According to r2SCAN, Cr9FeB6 (space group I4/m) has a volume of the unit cell (Z = 2) of 291.5 Å³. According to LDA, tungsten hexachloride (WCl6) (space group R-3) has a volume of the conventional unit cell (hexagonal axes) of 468.0 Å³, a number of formula units Z of 3 and a volume per atom of 22.28 Å³. According to CHGNet 0.3.0 (machine-learned potential), iron arsenic sulfide (FeAsS) (space group P21/c) has a conventional cell volume of 174.4 Å³ and a number of formula units Z of 4. At the r2SCAN level, the Hf-Cr-Pt compound Hf2Cr3Pt (space group R-3m) shows a conventional cell volume (hexagonal axes, Z = 3) of 273.3 Å³ and a volume per atom of 15.18 Å³. At the r2SCAN level, K3PtH6 (potassium platinum hydride) (space group I4/mmm) shows a unit cell volume of 624.8 Å³ and a number of formula units Z of 4. According to r2SCAN+rVV10, MnSeTe4Zn4 (space group I-4) has a volume of the unit cell of 549.0 Å³ and a number of atoms in the cell of 20. According to r2SCAN, CsCuF4 (cesium copper fluoride) (space group P4/nmm) has a volume of the unit cell (Z = 4) of 375.6 Å³. According to r2SCAN+rVV10, BeMgP4Si2 (space group I-4) has a volume of the conventional unit cell (Z = 2) of 298.6 Å³. At the MACE-MPA-0 (machine-learned potential) level, Cr3Si-type AlMo3 shows a unit cell volume of 122.6 Å³ and a number of atoms in the cell of 8. At the r2SCAN+rVV10 level, AlFO4Sr3 (space group I4/mcm) shows a cell volume V of 502.9 Å³ and a number of formula units Z of 4. According to r2SCAN+SOC, the La-Ce-Ir-Ga compound LaCeIr2Ga6 (space group Amm2) has a unit cell volume of 389.1 Å³ and a number of formula units Z of 2. According to r2SCAN, GePd2SiSr (space group I4mm) has a volume of the conventional unit cell of 191.6 Å³, a number of atoms in the cell of 10 and a volume per atom of 19.16 Å³. According to rVV10, Mo2S5TeW (space group Cm) has a cell volume of 361.1 Å³ and a number of formula units Z of 2. According to PBEsol, Hf2VWC4 (hafnium vanadium tungsten carbide) (space group C2/m) has a unit cell volume of 172.4 Å³ and a number of atoms in the cell of 16. According to PBEsol, C3N3Nb5Ta (space group P3m1) has a cell volume of 131.4 Å³ and a number of atoms in the cell of 12. According to r2SCAN, the Na-Sn-Bi compound Na3SnBi2 (space group Cmcm) has a conventional cell volume (Z = 4) of 660.0 Å³ and a volume per atom of 27.50 Å³.